{"formula": "Zr2Ti5HfO2", "sg": "I4/mmm, tetragonal", "xc": "PBEsol+DMFT", "Sommerfeld constant [mJ/(mol K²)]": 21.77}
{"formula": "AgPtMg2", "sg": "P4/mmm, tetragonal", "xc": "GGA-PBEsol", "wavenumber of the lowest-lying optical phonon at the Brillouin zone centre (negative if imaginary) [cm-1]": 84.21, "isotropically averaged linear thermal expansion coefficient (TEC) at 300 K [10⁻⁶/K]": 16.06, "mean Gruneisen parameter ⟨γ⟩ (300 K)": 1.898, "CP(T = 300 K) [J/(mol K)]": 96.56, "entropy S at T = 298.15 K [J/(mol K)]": 140.96}
{"formula": "ZnO-SiO2-WO3 glass (14 mol% SiO2 and 12 mol% WO3, balance ZnO)", "xc": "r2SCAN+rVV10", "remark": "a learned potential made the glass", "vibrational entropy S_vib at 300 K [k_B per atom]": 2.59, "vibrational zero-point energy [meV atom⁻¹]": 69.2}
{"formula": "Cd12Au7K2", "sg": "P-6, hexagonal", "xc": "r2SCAN, harmonic, at constant volume", "lattice specific heat at 298 K in the harmonic approximation (r2SCAN) [J/(mol K)]": 514}
{"formula": "InAg3Sc", "sg": "Cmcm, orthorhombic", "xc": "r²SCAN", "energy above the convex hull [meV atom⁻¹]": 33, "cohesive energy (E_coh) [eV per atom]": 3.24, "total DOS at the Fermi energy [per eV per atom]": 0.27, "bare linear specific-heat coefficient γb [mJ/(mol K²)]": 3.15, "density [g cm⁻³]": 8.57}
{"formula": "Fe2WV (110) surface", "sg": "P4/mmm, tetragonal", "case": "5.8 Å thick film", "xc": "PBEsol+DMFT", "Sommerfeld constant [mJ/(mol K²)]": 18.416}
{"formula": "Pd3Sc7H8", "sg": "P4/mmm, tetragonal", "case": "element: H", "xc": "r2SCAN, harmonic, at constant volume", "lattice specific heat at 298 K in the harmonic approximation (r2SCAN) [J/(mol K)]": 261}
{"formula": "Y2Te2S", "sg": "Ibam, orthorhombic", "xc": "r2SCAN+rVV10", "phonon entropy at 50 K [J/(mol K)]": 29.5, "phonon entropy at 100 K [J/(mol K)]": 79.0, "phonon entropy at 200 K [J/(mol K)]": 150.5, "phonon entropy at 298 K [J/(mol K)]": 196.5, "phonon entropy at 600 K [J/(mol K)]": 281.5, "phonon entropy at 1000 K [J/(mol K)]": 345.0}
{"formula": "TaZrP", "sg": "Pnma, orthorhombic", "xc": "r²SCAN", "energy above the convex hull [meV atom⁻¹]": 0.0, "cohesive energy (E_coh) [eV per atom]": 6.81, "total DOS at the Fermi energy [per eV per atom]": 0.45, "bare linear specific-heat coefficient γb [mJ/(mol K²)]": 3.15, "density [g cm⁻³]": 9.90, "formation enthalpy with spin-orbit coupling [eV per atom]": -1.134}
{"formula": "Mn2TaHf", "sg": "Fm-3m, cubic", "xc": "PBEsol+DMFT", "Sommerfeld constant [mJ/(mol K²)]": 11.512}
{"formula": "yttrium sulfate (Y2(SO4)3)", "sg": "R-3c, rhombohedral", "xc": "r²SCAN", "constant-volume heat capacity (Cv, 50 K) [J/(mol K)]": 76, "constant-volume heat capacity (Cv, 100 K) [J/(mol K)]": 143, "constant-volume heat capacity (Cv, 200 K) [J/(mol K)]": 221, "constant-volume heat capacity (Cv, 298 K) [J/(mol K)]": 274, "constant-volume heat capacity (Cv, 600 K) [J/(mol K)]": 360, "constant-volume heat capacity (Cv, 1000 K) [J/(mol K)]": 398, "expt.": "Y2(SO4)3 (phase not stated): heat capacity 63.4 cal/(mol K) (298 K)"}
{"formula": "Zn3Au5Ag2", "sg": "C2/c, monoclinic", "xc": "r²SCAN", "energy above the convex hull [meV atom⁻¹]": 26, "cohesive energy (E_coh) [eV per atom]": 2.88, "total DOS at the Fermi energy [per eV per atom]": 0.25, "bare linear specific-heat coefficient γb [mJ/(mol K²)]": 5.9, "density [g cm⁻³]": 13.94, "formation enthalpy with spin-orbit coupling [eV per atom]": -0.155}